DFT results

We ran r2SCAN on cesium potassium telluride (CsKTe$_{3}$) in Cmc2$_{1}$, no. 36 and found that its conventional cell volume is 856.5 Å³ and its number of atoms in the cell is 20.
We ran PBEsol on Ag$_{3}$Sn$_{4}$ intermetallic in P$\bar{3}$m1, no. 164 and found that its volume of the unit cell is 162.6 Å³ and its number of atoms in the cell is 7.
When ScGa2In3N6 in Cm is calculated with PBEsol, the unit-cell volume is 331.3 Å³, the number of atoms in the cell is 24 and the volume per atom is 13.80 Å³.
When MnFe5Sn2Ge2 in Cm is calculated with MACE-MPA-0 (machine-learned potential), the conventional cell volume is 301.5 Å³ and the number of formula units Z is 2.
We ran PBE on YBO$_{3}$ in R$\bar{3}$c, no. 167 and found that its unit-cell volume (hexagonal axes) is 363.6 Å³ and its number of atoms in the cell is 30.
We ran r2SCAN+rVV10 on lithium niobium oxide (LiNbO$_{2}$) in R3m, no. 160 and found that its unit cell volume (hexagonal axes) is 114.4 Å³ and its number of atoms in the cell is 12.
When PbZn$_{2}$SeTe$_{2}$ in Imm2, no. 44 is calculated with r2SCAN, the cell volume V is 382.1 Å³ and the number of atoms in the cell is 12.
When magnesium manganese selenide (Mg$_{3}$MnSe$_{4}$) in Pmn2$_{1}$, no. 31 is calculated with r2SCAN+rVV10, the volume of the conventional unit cell (16 atoms) is 413.0 Å³ and the volume per atom is 25.81 Å³.
When Sc2Ti2O7 in C2/m is calculated with HSE06, the unit cell volume is 286.7 Å³, the number of atoms in the cell is 22 and the volume per atom is 13.03 Å³.
When manganese indium fluoride (MnInF$_{4}$) in P$\bar{1}$, no. 2 is calculated with r2SCAN+U, the unit cell volume is 152.5 Å³, the number of formula units Z is 2 and the volume per atom is 12.71 Å³.
When Y$_{4}$SbO$_{4}$I in C2/m, no. 12 is calculated with r2SCAN, the volume of the unit cell (20 atoms) is 390.4 Å³ and the volume per atom is 19.52 Å³.
We ran PBE on CuSO4 in I-4 and found that its unit cell volume is 167.1 Å³ and its number of formula units Z is 2.
We ran MACE-MPA-0 (machine-learned potential) on Cd2MgZnS4 in P2221 and found that its cell volume is 380.6 Å³ and its number of formula units Z is 2.
We ran LDA on In3GaP2Sb2 in Cm and found that its unit-cell volume (16 atoms) is 441.8 Å³.
We ran MACE-MPA-0+D3(BJ) (machine-learned potential) on ordered In$_{0.5}$Ga$_{0.5}$S in P$\bar{3}$m1, no. 164 and found that its unit-cell volume is 198.0 Å³, its number of atoms in the cell is 8 and its volume per atom is 24.75 Å³.
When In4TeSe2S in P3m1 is calculated with PBE+D3(BJ), the unit cell volume (8 atoms) is 241.2 Å³.
We ran r2SCAN on chromium vanadium sulfide (Cr$_{2}$V$_{4}$S$_{9}$) in C2/c, no. 15 and found that its cell volume (60 atoms) is 1034 Å³ and its volume per atom is 17.23 Å³.
When wurtzite HgTe is calculated with Stillinger-Weber (force field), the unit-cell volume is 134.8 Å³ and the number of formula units Z is 2.
When YB$_{3}$C$_{3}$ in Pm$\bar{3}$n, no. 223 is calculated with r2SCAN, the unit cell volume (14 atoms) is 110.7 Å³.
When ordered W$_{0.5}$Mo$_{0.5}$O$_{3}$ in P4/mmm, no. 123 is calculated with vdW-DF-cx, the volume of the unit cell is 111.1 Å³ and the number of atoms in the cell is 8.
When In$_{4}$Te$_{2}$SeS in R3m, no. 160 is calculated with rev-vdW-DF2, the unit cell volume (hexagonal axes) is 783.1 Å³ and the number of formula units Z is 3.
When calcium manganese nickel oxide (Ca$_{2}$MnNiO$_{6}$) in P4/mmm, no. 123 is calculated with PBEsol, the unit cell volume (Z = 1) is 101.7 Å³ and the volume per atom is 10.17 Å³.
When NdP5 in P21/m is calculated with r2SCAN, the unit cell volume is 258.8 Å³ and the number of formula units Z is 2.
We ran r2SCAN on Sc2SnSb in R-3m and found that its volume of the conventional unit cell (hexagonal axes) is 305.5 Å³ and its number of atoms in the cell is 12.
We ran r2SCAN on indium aluminum sulfide (InAlS$_{2}$) in P$\bar{1}$, no. 2 and found that its conventional cell volume is 198.5 Å³ and its number of formula units Z is 2.
We ran GFN1-xTB (tight binding) on ordered Si$_{0.5}$Ge$_{0.5}$ in Cm, no. 8 and found that its cell volume is 277.1 Å³ and its number of atoms in the cell is 12.
When Mn$_{2}$FeNi$_{3}$ intermetallic in P4/mmm, no. 123 is calculated with PBEsol, the unit cell volume is 63.39 Å³ and the number of formula units Z is 1.
We ran r2SCAN on sodium palladium hydride (Na$_{2}$PdH$_{2}$) in I4/mmm, no. 139 and found that its unit cell volume is 139.0 Å³, its number of atoms in the cell is 10 and its volume per atom is 13.90 Å³.
When zvyagintsevite (Pd$_{3}$Pb) is calculated with PBE+D3, the unit cell volume is 66.52 Å³ and the number of atoms in the cell is 4.
We ran PBE on Pd in Fm-3m and found that its conventional cell volume (4 atoms) is 61.29 Å³.
When Hf3AuCu2Zn3 in P-62m is calculated with PBEsol, the unit cell volume is 144.8 Å³ and the number of formula units Z is 1.
When potassium rhenium iodide (K$_{2}$ReI$_{6}$) in Fm$\bar{3}$m, no. 225 is calculated with PBE, the unit cell volume is 1521 Å³ and the number of formula units Z is 4.